Calculated properties

We ran PBEsol+DMFT on rhombohedral V2O3 (+2% biaxial (11-20) strain at constant perpendicular cell length) and found that its electronic heat capacity coefficient is 56.05 mJ/(mol K²).
We ran PBEsol+DMFT on hexagonal Ti2Hf (space group No. 189) and found that its electronic heat capacity coefficient is 7.365 mJ/(mol K²).
We ran PBEsol+DMFT on Mo2SiGe3 (space group Amm2) and found that its electronic heat capacity coefficient is 1.512 mJ/(mol K²).
When tetragonal Ni2Hf2Mg (100) (space group No. 127) (3.6 Å thin film) is calculated with PBEsol+DMFT, the electronic heat capacity coefficient is 10.920 mJ/(mol K²).
We ran PBEsol+DMFT on triclinic ZnAl2V2 (space group No. 2) and found that its electronic heat capacity coefficient is 13.140 mJ/(mol K²).
We ran PBEsol+DMFT on a (110)-oriented film of RhFe2Zr3 (~9 Å slab cut parallel to the {110} planes of the cubic parent structure) and found that its electronic heat capacity coefficient is 14.862 mJ/(mol K²).
We ran PBEsol+DMFT on tetragonal MoTiN2 (space group No. 141) (fixed TiNbN2 cell) and found that its electronic heat capacity coefficient is 7.184 mJ/(mol K²).
When rhombohedral GaRuSr2 (space group No. 160) (under biaxial strain of -1.5% in the (0001) plane) is calculated with PBEsol+DMFT, the electronic heat capacity coefficient is 11.564 mJ/(mol K²).